According to PBEsol+DMFT, tetragonal NiFe₂Ta [P4/mmm] (at 2.5 GPa) has an electronic specific heat coefficient Cel/T of 33.348 mJ/(mol K²).
According to PBEsol+DMFT, SrCr2C2 [I4/mmm] (+1% biaxial strain in the (001) plane, other dimensions held) has an electronic specific heat coefficient Cel/T of 21.430 mJ/(mol K²).
At the DFT-r2SCAN level, orthorhombic AgMgSb [Pnma] shows a ΔE_hull of 46 meV/atom, a cohesive energy per atom of 2.62 eV per atom, an electronic density of states at the Fermi level N(EF) of 0.07 per eV per atom, a band-structure Sommerfeld coefficient γ_band of 0.48 mJ/(mol K²), a density ρ of 6.27 g cm⁻³ and a formation energy per atom including spin-orbit coupling of -0.240 eV per atom.
According to DFT-r2SCAN, hexagonal Au₃Rh₂Y₃ [P6̄2m] has a ΔE_hull of 0.0 meV/atom, a cohesive energy per atom of 5.07 eV per atom, an electronic density of states at the Fermi level N(EF) of 0.45 per eV per atom, a band-structure Sommerfeld coefficient γ_band of 8.48 mJ/(mol K²), a density ρ of 10.68 g cm⁻³ and a formation energy per atom including spin-orbit coupling of -0.889 eV per atom.
According to PBEsol+DMFT, a two-dimensional crystal of rhombohedral V₃NbTe₈ [R3̄m] (2 layers) has an electronic specific heat coefficient Cel/T of 132.2 mJ/(mol K²).
At the PBEsol+DMFT level, hexagonal NiHf₆Ge₂ [P6̄2m] shows an electronic specific heat coefficient Cel/T of 18.954 mJ/(mol K²).
According to PBEsol+DMFT, Co3PtNi2 [I41/amd] has an electronic specific heat coefficient Cel/T of 129.18 mJ/(mol K²).
According to DFT-r2SCAN, tetragonal SnTaTi₂ [P4/mmm] has a ΔE_hull of 28 meV/atom, a cohesive energy per atom of 5.42 eV per atom, an electronic density of states at the Fermi level N(EF) of 0.62 per eV per atom, a band-structure Sommerfeld coefficient γ_band of 5.84 mJ/(mol K²), a density ρ of 9.07 g cm⁻³ and a formation energy per atom including spin-orbit coupling of -0.270 eV per atom.
At the r²SCAN+rVV10 level, tetragonal La₃SiN [P4/mbm] shows a ΔE_hull of 24 meV/atom, a cohesive energy per atom of 5.45 eV per atom, an electronic density of states at the Fermi level N(EF) of 0.64 per eV per atom, a band-structure Sommerfeld coefficient γ_band of 7.50 mJ/(mol K²) and a density ρ of 6.12 g cm⁻³.
According to DFT-r2SCAN, HfCoP [Pnma] has a Cv(50 K) of 12.3 J/(mol K), a Cv(100 K) of 35.4 J/(mol K), a Cv(200 K) of 58.2 J/(mol K), a Cv(298 K) of 66.3 J/(mol K), a Cv(600 K) of 72.6 J/(mol K) and a Cv(1000 K) of 74.1 J/(mol K).
According to r²SCAN+DMFT at 600 K with a fixed double counting, Ti4WBi2 [I4/mcm] has a percentage of magnetic-ion-derived states at the poorer edge of the DMFT gap Eg, reported as 0 if Eg is zero or set by a wide band of 0.00 % and an electronic heat capacity coefficient by DMFT of 8.4 mJ/(mol K²).
According to PBEsol+DMFT, tetragonal Al₂CuTi [P4/mmm] has an electronic specific heat coefficient Cel/T of 4.772 mJ/(mol K²).